Within DFT-PBEsol, rocksalt yttrium monoselenide is found to have a bulk modulus of 88 GPa. As measured, it has a bulk modulus of 82 GPa. tetragonal TaBiBa<sub>2</sub>O<sub>6</sub> (I4/m) was studied in DFT-r2SCAN, where its volume equals 15.8 Å³/atom. tetragonal AlScLu<sub>2</sub>O<sub>6</sub> (P4/mmm) was studied in MACE-MPA-0 (machine-learned potential) (remark: without LO-TO splitting), where its highest zone-center phonon equals 857 cm-1. Within MACE-MPA-0 (machine-learned potential), trigonal VZr<sub>2</sub>N<sub>3</sub> (P-3m1) is found to have a lowest optical phonon at the zone centre (negative if imaginary) of 111.5 cm⁻¹.